With hybrid DFT (HSE06), we obtain for an iron dopant on a beryllium site in zinc blende beryllium selenide (1 in every 27 substituted) (remark: doubtful: differences from other cells or methods may come from unequal k-meshes, smearings or other settings) a calculated widest gap near the Fermi level of 2.476 eV and a calculated gap between filled and empty levels of 2.476 eV. In experiments on undoped BeSe (F-43m), the band gap is 4.2 eV. Calculations on a bismuth dopant on a tellurium site (site 5 of 7) in Be₃Zn₄Te₇ (R3m, no. 160) (14.3% Bi-doped) with SCAN yield a calculated widest gap near the Fermi level of 0.741 eV and a calculated gap between filled and empty levels of 0.000 eV. Calculations on a neutral Cd vacancy (next to 2 F and 4 O) in Cd5B3O9F (Cm) (36-atom cell) with HSEsol yield a calculated widest gap near the Fermi level of 2.757 eV, a calculated gap between filled and empty levels of 0.089 eV, a net spin moment of the cell of 2 μB and a largest spin moment on one atom of 0.379 μB. Calculations on zinc blende magnesium selenide with r2SCAN+D4 yield a calculated widest gap near the Fermi level of 3.379 eV and a calculated gap between filled and empty levels of 3.379 eV. As measured, MgSe (F-43m) has a band gap of 4.05 eV (zinc blende, 300 K). Calculations on GaB2P2Sb (P3m1) with SCAN yield a calculated widest gap near the Fermi level of 0.478 eV and a calculated gap between filled and empty levels of 0.478 eV. With hybrid DFT (HSE06), we obtain for an antimony dopant on a cadmium site (site 1 of 2) in MgCdTe₂ (Cm, no. 8) (1 in every 12 substituted) a calculated widest gap near the Fermi level of 1.254 eV, a calculated gap between filled and empty levels of 1.254 eV, a net spin moment of the cell of 1 μB and a largest spin moment on one atom of 0.430 μB. With hybrid DFT (HSE06), we obtain for a neutral O interstitial in Ga6NP5 (C222) (24-atom cell) a calculated widest gap near the Fermi level of 1.732 eV and a calculated gap between filled and empty levels of 1.732 eV. With hybrid DFT (HSE06), we obtain for LiBa₄Ta₃O₁₂ (Im3̄m, no. 229) a calculated widest gap near the Fermi level of 4.490 eV and a calculated gap between filled and empty levels of 4.490 eV. Calculations on an iron dopant on a germanium site (5-fold site) in Ru₂Ge₃ (P4̄c2, no. 116) (1 in every 24 substituted) with hybrid DFT (HSE06) (remark: doubtful: the moment doesn't fit the electron count, so bands are partly filled on this k-mesh) yield a calculated widest gap near the Fermi level of 0.235 eV, a calculated gap between filled and empty levels of 0.000 eV, a net spin moment of the cell of 5.25 μB and a largest spin moment on one atom of 3.767 μB. When undoped Ru2Ge3 (high-temperature, P-4c2) is measured, the band gap is 0.34 eV (thermal gap). With r2SCAN0, we obtain for a neutral tellurium interstitial in Ba₂ZrS₂Te₂ (I4/mmm, no. 139) (35-atom simulation cell) a calculated widest gap near the Fermi level of 1.637 eV and a calculated gap between filled and empty levels of 1.637 eV. Calculations on a lead dopant on a silver site (site 2 of 2) in Ag₂SbAlTe₄ (I4̄, no. 82) (1 in every 10 substituted) with r2SCAN+rVV10 yield a calculated widest gap near the Fermi level of 0.234 eV and a calculated gap between filled and empty levels of 0.000 eV. Calculations on yttrium scandate (Imma, no. 74) with GW (G0W0@r2SCAN) yield a calculated widest gap near the Fermi level of 5.583 eV and a calculated gap between filled and empty levels of 5.583 eV. In experiments on YScO3 (amorphous), the band gap is 6.0 eV (film).